Reported measurements

composition	cell volume V (experimental) [Å³]
Be2V (C14, P63/mmc, Z = 4)	118.7